DFT results

With r2SCAN+rVV10, we obtain for two-layer TiSe2 a kn of 66.4 GPa/nm, a tangential stiffness of 22.3 GPa/nm and an interlayer gap measured between outermost atom centers of 3.06 angstrom.
With r2SCAN+rVV10, we obtain for bilayer MnAs2Te4 a kn of 31.3 GPa/nm, a tangential stiffness of 14.7 GPa/nm and an interlayer gap measured between outermost atom centers of 3.159 angstrom.